DFT results

Task: estimate the DFT-r2SCAN result for monoclinic ZnNbO3F (C2/m, #12).
Answer: zinc electric field gradient (V_zz) -6.57 ×10²¹ V/m², quadrupole asymmetry parameter for zinc 0.56, Zn quadrupolar coupling constant C_Q (absolute value) 19.4 MHz, position of the highest-frequency peak in the zinc NQR spectrum 5.51 MHz, niobium electric field gradient (V_zz) 4.96 ×10²¹ V/m² and quadrupole asymmetry parameter for niobium 0.13

Task: estimate the DFT-r2SCAN result for Na6ZnF8 (Fm-3m).
Answer: sodium electric field gradient (V_zz) 0.56 ×10²¹ V/m², quadrupole asymmetry parameter for sodium 0.59, Na quadrupolar coupling constant C_Q (absolute value) 1.40 MHz, position of the highest-frequency peak in the sodium NQR spectrum 0.737 MHz and zinc electric field gradient (V_zz) 0.00 ×10²¹ V/m²

Task: estimate the r²SCAN+U result for triclinic LiMn(CO3)2 (P-1, #2).
Answer: lithium electric field gradient (V_zz) -0.135 ×10²¹ V/m², quadrupole asymmetry parameter for lithium 0.41, Li quadrupolar coupling constant C_Q (absolute value) 0.131 MHz, position of the highest-frequency peak in the lithium NQR spectrum 0.067 MHz, manganese electric field gradient (V_zz) -4.20 ×10²¹ V/m² and quadrupole asymmetry parameter for manganese 0.11

Task: estimate the DFT-r2SCAN result for monoclinic Ga2Ge2O7 (P21/c, #14).
Answer: gallium electric field gradient (V_zz) -5.93 ×10²¹ V/m², quadrupole asymmetry parameter for gallium 0.46, Ga quadrupolar coupling constant C_Q (absolute value) 24.5 MHz, position of the highest-frequency peak in the gallium NQR spectrum 12.7 MHz, germanium electric field gradient (V_zz) -6.89 ×10²¹ V/m² and quadrupole asymmetry parameter for germanium 0.62

Task: estimate the r²SCAN+rVV10 result for triclinic C26H24CoN2O12 (P-1, #2).
Answer: nitrogen electric field gradient (V_zz) -7.11 ×10²¹ V/m², quadrupole asymmetry parameter for nitrogen 0.18, N quadrupolar coupling constant C_Q (absolute value) 3.52 MHz, position of the highest-frequency peak in the nitrogen NQR spectrum 2.80 MHz, cobalt electric field gradient (V_zz) -11.7 ×10²¹ V/m² and quadrupole asymmetry parameter for cobalt 0.90

Q: What does DFT-r2SCAN give for tetragonal Ti8Nb2CrSb5 (I422, #97)?
A: The titanium electric field gradient (V_zz) is -2.41 ×10²¹ V/m², the quadrupole asymmetry parameter for titanium is 0.10, the Ti quadrupolar coupling constant C_Q (absolute value) is 14.4 MHz, the position of the highest-frequency peak in the titanium NQR spectrum is 3.08 MHz, the niobium electric field gradient (V_zz) is -4.44 ×10²¹ V/m² and the quadrupole asymmetry parameter for niobium is 0.30.

Q: What does DFT-r2SCAN give for monoclinic CaGaNbO5 (C2/c, #15)?
A: The calcium electric field gradient (V_zz) is 5.29 ×10²¹ V/m², the quadrupole asymmetry parameter for calcium is 0.10, the Ca quadrupolar coupling constant C_Q (absolute value) is 5.22 MHz, the position of the highest-frequency peak in the calcium NQR spectrum is 1.12 MHz, the gallium electric field gradient (V_zz) is 3.22 ×10²¹ V/m² and the quadrupole asymmetry parameter for gallium is 0.34.

Q: What does DFT-r2SCAN give for YNi12 (I4/mmm)?
A: The yttrium electric field gradient (V_zz) is 0.13 ×10²¹ V/m² and the quadrupole asymmetry parameter for yttrium is 0.00.

Q: What does r²SCAN+rVV10 give for K2CuAuI6 (I4/mmm)?
A: The potassium electric field gradient (V_zz) is 0.066 ×10²¹ V/m², the quadrupole asymmetry parameter for potassium is 0.00, the K quadrupolar coupling constant C_Q (absolute value) is 0.096 MHz, the position of the highest-frequency peak in the potassium NQR spectrum is 0.048 MHz, the copper electric field gradient (V_zz) is -5.42 ×10²¹ V/m² and the quadrupole asymmetry parameter for copper is 0.00.

Q: What does DFT-r2SCAN give for monoclinic Ag2InAl (C2/m, #12)?
A: The silver electric field gradient (V_zz) is 3.25 ×10²¹ V/m², the quadrupole asymmetry parameter for silver is 0.53, the indium electric field gradient (V_zz) is -5.86 ×10²¹ V/m², the quadrupole asymmetry parameter for indium is 0.96, the In quadrupolar coupling constant C_Q (absolute value) is 109 MHz and the position of the highest-frequency peak in the indium NQR spectrum is 16.8 MHz.

Task: estimate the DFT-r2SCAN result for tetragonal LaCuON (P4/nmm, #129).
Answer: nitrogen electric field gradient (V_zz) -1.39 ×10²¹ V/m², quadrupole asymmetry parameter for nitrogen 0.00, N quadrupolar coupling constant C_Q (absolute value) 0.688 MHz and position of the highest-frequency peak in the nitrogen NQR spectrum 0.516 MHz

Q: What does r²SCAN+rVV10 give for triclinic C16H24Cl6N2Pt (P-1, #2)?
A: The nitrogen electric field gradient (V_zz) is -2.81 ×10²¹ V/m², the quadrupole asymmetry parameter for nitrogen is 0.68, the N quadrupolar coupling constant C_Q (absolute value) is 1.39 MHz and the position of the highest-frequency peak in the nitrogen NQR spectrum is 1.28 MHz.

Task: estimate the DFT-r2SCAN result for Ca8RhIn2 (C2/m).
Answer: rhodium electric field gradient (V_zz) -5.51 ×10²¹ V/m², quadrupole asymmetry parameter for rhodium 0.44, indium electric field gradient (V_zz) -7.29 ×10²¹ V/m², quadrupole asymmetry parameter for indium 0.58, In quadrupolar coupling constant C_Q (absolute value) 136 MHz and position of the highest-frequency peak in the indium NQR spectrum 22.1 MHz

Task: estimate the r²SCAN+rVV10 result for triclinic C15H10BBrF2N2 (P-1, #2).
Answer: boron electric field gradient (V_zz) 0.26 ×10²¹ V/m², quadrupole asymmetry parameter for boron 0.74, B quadrupolar coupling constant C_Q (absolute value) 0.259 MHz, position of the highest-frequency peak in the boron NQR spectrum 0.141 MHz, bromine electric field gradient (V_zz) 73.1 ×10²¹ V/m² and quadrupole asymmetry parameter for bromine 0.10

Task: estimate the DFT-r2SCAN result for trigonal Li3YBi2 (P-3m1, #164).
Answer: yttrium electric field gradient (V_zz) -1.31 ×10²¹ V/m², quadrupole asymmetry parameter for yttrium 0.00, bismuth electric field gradient (V_zz) 1.45 ×10²¹ V/m², quadrupole asymmetry parameter for bismuth 0.00, Bi quadrupolar coupling constant C_Q (absolute value) 14.8 MHz and position of the highest-frequency peak in the bismuth NQR spectrum 2.47 MHz

Task: estimate the r²SCAN+U result for monoclinic yttrium nickel manganite (Y2NiMnO6) (C2/m, #12).
Answer: yttrium electric field gradient (V_zz) -8.94 ×10²¹ V/m², quadrupole asymmetry parameter for yttrium 0.60, nickel electric field gradient (V_zz) 2.60 ×10²¹ V/m², quadrupole asymmetry parameter for nickel 0.11, Ni quadrupolar coupling constant C_Q (absolute value) 10.2 MHz and position of the highest-frequency peak in the nickel NQR spectrum 5.10 MHz

Q: What does DFT-r2SCAN give for MgWO4 (Pbcn)?
A: The magnesium electric field gradient (V_zz) is -1.38 ×10²¹ V/m², the quadrupole asymmetry parameter for magnesium is 0.64, the Mg quadrupolar coupling constant C_Q (absolute value) is 6.63 MHz, the position of the highest-frequency peak in the magnesium NQR spectrum is 1.86 MHz, the tungsten electric field gradient (V_zz) is -53.0 ×10²¹ V/m² and the quadrupole asymmetry parameter for tungsten is 0.32.

Q: What does DFT-r2SCAN give for La2MgH8 (Immm)?
A: The lanthanum electric field gradient (V_zz) is -4.61 ×10²¹ V/m², the quadrupole asymmetry parameter for lanthanum is 0.89, the La quadrupolar coupling constant C_Q (absolute value) is 22.9 MHz, the position of the highest-frequency peak in the lanthanum NQR spectrum is 4.49 MHz, the magnesium electric field gradient (V_zz) is 2.10 ×10²¹ V/m² and the quadrupole asymmetry parameter for magnesium is 0.25.

Q: What does DFT-r2SCAN give for monoclinic CsRb3Cd2Pb2 (Pm, #6)?
A: The cesium electric field gradient (V_zz) is -4.15 ×10²¹ V/m², the quadrupole asymmetry parameter for cesium is 0.20, the Cs quadrupolar coupling constant C_Q (absolute value) is 0.344 MHz, the position of the highest-frequency peak in the cesium NQR spectrum is 0.073 MHz, the cadmium electric field gradient (V_zz) is -22.5 ×10²¹ V/m² and the quadrupole asymmetry parameter for cadmium is 0.27.

Task: estimate the r²SCAN+U+rVV10 result for monoclinic Rb2KVCl6 (C2/m, #12).
Answer: rubidium electric field gradient (V_zz) -1.48 ×10²¹ V/m², quadrupole asymmetry parameter for rubidium 0.98, Rb quadrupolar coupling constant C_Q (absolute value) 4.76 MHz, position of the highest-frequency peak in the rubidium NQR spectrum 2.74 MHz, potassium electric field gradient (V_zz) -0.78 ×10²¹ V/m² and quadrupole asymmetry parameter for potassium 0.52

Q: What does DFT-r2SCAN give for monoclinic SrCdB2O5 (C2/c, #15)?
A: The cadmium electric field gradient (V_zz) is 6.81 ×10²¹ V/m² and the quadrupole asymmetry parameter for cadmium is 0.57.

Q: What does r²SCAN+rVV10 give for orthorhombic Sr2GaBiSb (Pmmn, #59)?
A: The antimony electric field gradient (V_zz) is 21.6 ×10²¹ V/m², the quadrupole asymmetry parameter for antimony is 0.38, the Sb quadrupolar coupling constant C_Q (absolute value) is 284 MHz and the position of the highest-frequency peak in the antimony NQR spectrum is 82.8 MHz.

Q: What does DFT-r2SCAN give for tetragonal Ca3ScIn4 (P4/mmm, #123)?
A: The scandium electric field gradient (V_zz) is 1.69 ×10²¹ V/m², the quadrupole asymmetry parameter for scandium is 0.00, the Sc quadrupolar coupling constant C_Q (absolute value) is 8.98 MHz and the position of the highest-frequency peak in the scandium NQR spectrum is 1.92 MHz.

Task: estimate the DFT-r2SCAN result for tetragonal SrCo2Zn9 (I41/amd, #141).
Answer: strontium electric field gradient (V_zz) 0.85 ×10²¹ V/m², quadrupole asymmetry parameter for strontium 0.00, Sr quadrupolar coupling constant C_Q (absolute value) 6.29 MHz, position of the highest-frequency peak in the strontium NQR spectrum 1.05 MHz, cobalt electric field gradient (V_zz) 6.34 ×10²¹ V/m² and quadrupole asymmetry parameter for cobalt 0.72